According to DFT-r2SCAN, tetragonal PtSnO4 (space group No. 109) has a volume of 11.5 Å^3/atom.